formula, symmetry, functional, "calculated E_g,dir − E_g (G0W0, no excitonic effects) [eV]"
monocalcium aluminate, C2221, G₀W₀@r²SCAN, 0.02